Q: What does r2SCAN give for orthorhombic Hg2Pd5Ti (space group No. 71)?
A: The shear modulus of elasticity is 58 GPa and the Young's modulus E is 154 GPa.